Calculated properties

monoclinic Ca4 I5 P1 (space group C2/m) was studied in HSE06, where its unit cell volume equals 730.8 Å³ and its number of formula units Z equals 2.